Simulation summary

crystal & symmetry & method & result \\
\hline
LaBaS$_2$ & C2/m & PBEsol & unit-cell volume 219.7 Å³; number of formula units Z 2 \\
Ti$_2$GeSi$_3$ & Cm & r2SCAN+SOC & unit cell volume 173.3 Å³; number of formula units Z 2 \\
Ir$_3$Mn & Pmmm & r²SCAN & cell volume V (4 atoms) 55.84 Å³ \\
Zn$_4$Cd$_2$S$_5$Se & R3m & LDA & unit cell volume (hexagonal axes) 755.7 Å³; number of atoms in the cell 36; volume per atom 20.99 Å³ \\
RhHfY & Imma & r²SCAN & unit cell volume (12 atoms) 254.4 Å³; volume per atom 21.20 Å³ \\
AlZnAgTi & F-43m & r2SCAN+SOC & volume of the conventional unit cell 251.3 Å³; number of atoms in the cell 16 \\
stannite-type MnCu$_2$GeTe$_4$ & - & r²SCAN & volume of the conventional unit cell 446.1 Å³; number of atoms in the cell 16 \\
Ga$_2$InSc$_2$N$_5$ & C2/m & PBEsol & unit cell volume 216.2 Å³; number of formula units Z 2; volume per atom 10.81 Å³ \\
MgAu2SiS4 & Pmn21 & LDA & volume of the unit cell (Z = 2) 321.2 Å³; volume per atom 20.08 Å³ \\
GaN & P6$_3$/mmc & PBE+D3(BJ)-ATM & volume of the unit cell (Z = 2) 45.52 Å³ \\
In$_2$AlGa$_2$Sb$_5$ & R3m & r²SCAN & unit cell volume (hexagonal axes) 944.2 Å³; number of formula units Z 3 \\
VMgLiO$_4$ & Cmcm & r2SCAN+U & unit-cell volume (Z = 4) 299.6 Å³ \\